## LiCmMo2O8 (I-4)
r2SCAN results
energy above hull: 8 meV/atom
cohesive energy: 5.83 eV/atom
density: 6.21 g/cm³
net moment: 0.00 μB per formula unit
formation energy with spin-orbit coupling: -2.540 eV/atom